Simulation summary

Task: estimate the r2SCANh result for Al2 Mg1 Se4 (R$\bar{3}$m).
Answer: M$_{tot}$ per f.u. 0.00 μB

Q: What does DFT (r2SCAN) give for LiMgPdSb (F-43m)?
A: The total spin moment per formula unit is 0.00 μB.

Q: What does DFT (PBEsol) give for Mn6 N2 Sn1 Zn1 (P4/mmm) (remark: another spin order may be lower)?
A: The net moment is 6.00 μB/formula unit.

Q: What does r2SCAN+rVV10 give for Bi5 Co6 Cs1 O17 (C2)?
A: The magnetic moment is 0.00 μB/formula unit.

Task: estimate the DFT (r2SCAN) result for F6 Mg1 Ni2 (P4$_2$/mnm).
Answer: magnetic moment per formula unit 0.00 μB

Q: What does DFT (r2SCAN) give for V1 Zn2 (I4/mmm)?
A: The M$_{tot}$ per f.u. is 0.00 μB.

Task: estimate the DFT (r2SCAN) result for Ge2 Ir1 Pt1 Ti2 (P$\bar{4}$m2).
Answer: total magnetic moment per formula unit 0.00 μB

Q: What does DFT (r2SCAN) give for ZnBrCl (Pna21)?
A: The net magnetic moment is 0.00 μB per formula unit.

Q: What does DFT-LDA give for MnS2 (Pnnm) (remark: not the ground state)?
A: The total magnetic moment per formula unit is 0.81 μB.

Task: estimate the HSE06+D3 result for Al1 Ga1 Sb2 Sn1 (Pnma).
Answer: magnetic moment per formula unit 0.00 μB

Task: estimate the PBEsol+SOC result for Al1 Ce1 Ga1 Zn2 (Imm2) (remark: another spin order may be lower).
Answer: net moment 0.59 μB/formula unit

Q: What does PW91 give for Co3 Cu3 Ni1 Zn1 (P$\bar{6}$m2) (remark: another spin order may be lower)?
A: The total magnetic moment per formula unit is 4.89 μB.

Task: estimate the DFT (r2SCAN) result for M-GdNbO$_4$.
Answer: magnetic moment 0.00 μB per formula unit

Q: What does hybrid DFT (HSE06) give for Sr2MnO2F2 (I4/mmm) (remark: not the ground state; doubtful: the run may have ended in a false, metastable or unconverged electronic or spin state)?
A: The total magnetic moment per formula unit is 3.00 μB.

Task: estimate the DFT (r2SCAN) result for K1 Se8 Ti5 (C2/m) (remark: the magnetic order is undecided).
Answer: net moment per formula unit 0.00 μB

Task: estimate the DFT (r2SCAN) result for B3 Fe1 Ta1 (Cmcm).
Answer: total magnetic moment 0.00 μB per formula unit

Task: estimate the r2SCAN+rVV10 result for Mg3 S1 Se1 Te1 (P6$_3$mc).
Answer: magnetic moment 0.00 μB per formula unit

Task: estimate the DFT (r2SCAN) result for Al2 As1 Ir5 Na1 Zn2 (P4/nmm).
Answer: magnetic moment per formula unit 0.00 μB

Task: estimate the hybrid DFT (HSE06) result for Lu1 O6 Ta1 Ti1 (Pnc2).
Answer: magnetic moment per formula unit 0.00 μB

Q: What does DFT (r2SCAN) give for Cu1 N8 S5 Zr8 (P2/m)?
A: The net moment per formula unit is 0.00 μB.

Q: What does r2SCAN+U give for Ca2 Ge3 O8 (C2/m)?
A: The magnetic moment per formula unit is 0.00 μB.

Q: What does r2SCAN+U give for Cr1 Fe1 Li2 O4 (R$\bar{3}$m)?
A: The net magnetic moment is 0.00 μB per formula unit.

Task: estimate the r2SCAN+rVV10 result for SrPuI6 (C2/c).
Answer: total magnetization 0.00 μB per formula unit

Task: estimate the DFT (PBEsol) result for Cl5 Mn1 Tl3 (I4/mcm) (remark: other calculations of this phase find no net moment).
Answer: total spin moment 5.00 μB per formula unit

Task: estimate the optPBE-vdW result for Pt2 S8 Sn1 V1 (P3m1) (remark: another spin order may be lower).
Answer: M$_{tot}$ per f.u. 1.03 μB

Task: estimate the r2SCAN+U result for Ba1 Mg2 Mo3 O12 (P6$_3$/m).
Answer: net moment per formula unit 0.00 μB

Task: estimate the r2SCAN+rVV10 result for damiaoite (PtIn$_2$).
Answer: total spin moment per formula unit 0.00 μB

Task: estimate the DFT (r2SCAN) result for As5 Ca2 S2 Sc5 (I4/mmm).
Answer: total spin moment per formula unit 0.00 μB

Task: estimate the r2SCAN+U result for Cr1 O6 Sb1 Ti1 (P2/c).
Answer: net moment per formula unit 0.00 μB

Task: estimate the DFT (r2SCAN) result for Ag3TeI (R3).
Answer: total magnetic moment per formula unit 0.00 μB

Task: estimate the DFT (r2SCAN) result for Bi2 F2 O1 Sr2 Ti2 (I4/mmm).
Answer: total spin moment 0.00 μB/formula unit

Task: estimate the DFT (r2SCAN) result for Ga2 Pd2 Y1 (I4/mmm).
Answer: magnetic moment 0.00 μB/formula unit